| formula | symmetry | theory | result |
|---|---|---|---|
| Al4PAs2Sb | R3m | PET-MAD-S 1.6 (machine-learned potential) | unit cell volume (hexagonal axes) 572.2 Å³; number of formula units Z 3 |
| Ga₂Al₄P₃Sb₃ | Pmm2 | DFT (PBEsol) | unit cell volume 292.8 Å³; number of atoms in the cell 12 |
| Al₄PAs₃ | P4̄m2 | DFT (PBEsol) | unit cell volume (8 atoms) 178.2 Å³ |
| Sr₄ZnTi₃O₁₂ | Im3̄m | r2SCAN meta-GGA | unit cell volume (40 atoms) 482.0 Å³ |
| wurtzite boron phosphide | - | r2SCAN meta-GGA | unit cell volume (Z = 2) 46.55 Å³ |
| CsNaO2Cl | Cm | SOGGA | unit cell volume (Z = 2) 223.9 Å³ |
| Sb₂GeO₅ | Cmc2₁ | MACE-MPA-0+D3(BJ) (machine-learned potential) | unit cell volume (Z = 4) 462.4 Å³; volume per atom 14.45 Å³ |
| V₃Co₂Ga₃ | P6̄2m | r2SCAN meta-GGA | unit cell volume (8 atoms) 103.7 Å³ |